We ran r²SCAN+D3(BJ) on Sb₂STe₂ (C2/m) and found that its volume of the conventional unit cell (20 atoms) is 656.8 Å³ and its volume per atom is 32.84 Å³.
We ran DFT (r2SCAN) on ZnGaRhO₄ (Imma) and found that its unit cell volume (Z = 4) is 298.8 Å³ and its volume per atom is 10.67 Å³.
We ran DFT-PBEsol on Y₃PAs₂ (I4/mmm) and found that its unit cell volume (12 atoms) is 277.9 Å³.
When Mg₂CdZnO₄ (P4/mmm) is calculated with DFT-PBEsol, the volume of the unit cell is 85.14 Å³ and the number of formula units Z is 1.
We ran DFT (r2SCAN) on Pd₄Si (I4/m) and found that its unit cell volume is 146.1 Å³, its number of formula units Z is 2 and its volume per atom is 14.61 Å³.
We ran DFT (r2SCAN) on LiMnAs (P4/nmm) and found that its conventional cell volume (Z = 2) is 109.0 Å³.
We ran r²SCAN+D4 on SbTe₂ (R-3m) and found that its unit cell volume (hexagonal axes) is 292.9 Å³ and its number of atoms in the cell is 9.
When La4YTi4N10 (Cm) is calculated with DFT (r2SCAN), the unit-cell volume is 546.1 Å³ and the number of atoms in the cell is 38.
When Ba₃O₂(O₂) (I4/mmm) is calculated with DFT (r2SCAN), the volume of the conventional unit cell (Z = 22) is 2975 Å³ and the volume per atom is 19.32 Å³.
We ran DFT (r2SCAN) on ScCr2Co (P4/nmm) and found that its unit cell volume is 232.8 Å³ and its number of atoms in the cell is 16.
When YV2Ga2 (I4/mmm) is calculated with HISS, the cell volume (Z = 2) is 173.2 Å³ and the volume per atom is 17.32 Å³.
We ran TM on SrBe₂PAs (I4mm) and found that its volume of the unit cell is 172.1 Å³, its number of formula units Z is 2 and its volume per atom is 17.21 Å³.
When Ge-IV is calculated with DFT (r2SCAN), the conventional cell volume (16 atoms) is 338.1 Å³.
We ran PET-OMat-S+D3(BJ) (machine-learned potential) on cubic ZrOS and found that its unit-cell volume (Z = 4) is 184.8 Å³.
We ran hybrid DFT (HSE06) on Cu₃S (Cmcm) (remark: doubtful: it relaxed to a cell whose proportions differ from the given one's by over 8%) and found that its unit-cell volume is 222.1 Å³ and its number of atoms in the cell is 16.
We ran DFT-PBEsol on MgHg₃Se₄ (P-43m) and found that its unit-cell volume is 226.3 Å³ and its number of formula units Z is 1.
We ran r²SCAN+rVV10 on HfSiTe (P4/nmm) and found that its unit cell volume is 132.9 Å³ and its number of atoms in the cell is 6.
When BaAg₂SnSe₄ (I222) is calculated with DFT-PBE, the unit cell volume is 473.7 Å³ and the number of atoms in the cell is 16.
When FrKI₂ (R-3m) is calculated with DFT-PBEsol, the volume of the conventional unit cell (hexagonal axes, Z = 3) is 604.8 Å³ and the volume per atom is 50.40 Å³.
When Na₂YScSe₂S₂ (P2/m) is calculated with DFT-PBEsol, the cell volume (Z = 1) is 178.8 Å³.
When CdSb (Pbca) is calculated with r²SCAN+D3, the unit-cell volume is 460.3 Å³, the number of atoms in the cell is 16 and the volume per atom is 28.77 Å³.
We ran DFT-PBEsol on Al₂HfVN₄ (R3m) and found that its conventional cell volume (hexagonal axes, 24 atoms) is 221.3 Å³.
We ran DFT (r2SCAN) on SrAuScSe3 (C2/m) and found that its unit cell volume is 586.3 Å³ and its number of atoms in the cell is 24.
When Sn₂Ge₁₃Si (P3m1) is calculated with GFN1-xTB (tight binding), the unit cell volume is 401.0 Å³ and the number of formula units Z is 1.